DFT results

Crystal  Space group  Method  Unit cell volume (8 atoms) [Å³]
rock-salt calcium sulphide  Fm-3m, no. 225  r2SCAN  184.8